r2SCAN+U run on BiO12SmV2W2 (P21) finished: thermal-conductivity-weighted median phonon mean free path Λ50 at room temperature (Boltzmann transport, r2SCAN with Hubbard U) = 33.3 nm, relative weight of four-phonon processes in the scattering of heat-conducting phonons at room temperature (r2SCAN+U Boltzmann transport) = 5.5 %